First-principles data

Calculations on Li3MnTaO5 [P-1] with r2SCAN+U yield a unit cell volume (20 atoms) of 196.8 Å³ and a volume per atom of 9.840 Å³.

With SevenNet-0 (machine-learned potential), we obtain for tetragonal CsLaPb2O6 [P4/mmm] a unit cell volume (Z = 1) of 161.5 Å³ and a volume per atom of 16.15 Å³.

With r2SCAN meta-GGA, we obtain for orthorhombic Li2NbO3 [Immm] a cell volume of 109.7 Å³ and a number of atoms in the cell of 12.

Calculations on hexagonal HgZn2S3 [P63mc] with r2SCAN meta-GGA yield a unit cell volume (12 atoms) of 258.6 Å³.

With r2SCAN meta-GGA, we obtain for tetragonal Nb3C [I4/mmm] a unit-cell volume (8 atoms) of 122.5 Å³ and a volume per atom of 15.31 Å³.

With GFN1-xTB (tight binding), we obtain for rhodium (Rh) a unit cell volume (4 atoms) of 57.01 Å³.

With MEAM (force field), we obtain for Ti [Fm-3m] a unit cell volume of 70.60 Å³, a number of atoms in the cell of 4 and a volume per atom of 17.65 Å³.

Calculations on rhombohedral Na3Tl5I8 [R-3m] with r2SCAN+rVV10 yield a volume of the conventional unit cell (hexagonal axes, Z = 3) of 1860 Å³.

With PET-MAD-S 1.6 (machine-learned potential), we obtain for rhombohedral Al3GaO6 [R-3] a conventional cell volume (hexagonal axes) of 528.2 Å³ and a number of formula units Z of 6.

With PET-OMat-S (machine-learned potential), we obtain for rhombohedral MgZnO2 [R-3m] a unit cell volume (hexagonal axes) of 119.1 Å³ and a number of formula units Z of 3.

Calculations on V2RuFe [P4/mmm] with DFT (PBEsol) yield a unit cell volume of 49.32 Å³ and a number of formula units Z of 1.

Calculations on trigonal PdRhTe2 [P-3m1] with r2SCAN+rVV10 yield a cell volume V of 82.72 Å³, a number of formula units Z of 1 and a volume per atom of 20.68 Å³.

With DFT (PBEsol), we obtain for monoclinic MnPdNi3 [C2] a unit cell volume (10 atoms) of 118.2 Å³.

With r2SCAN meta-GGA, we obtain for monoclinic ordered CaLaAgSe0.5S2.5 [Cm] a unit cell volume (24 atoms) of 589.9 Å³ and a volume per atom of 24.58 Å³.

Calculations on rhombohedral Hg3S2Se [R3m] with r2SCAN meta-GGA yield a unit cell volume (hexagonal axes, Z = 3) of 489.5 Å³.

Calculations on rhombohedral ScWN3 [R3c] with r2SCAN meta-GGA yield a unit cell volume (hexagonal axes, 30 atoms) of 348.9 Å³.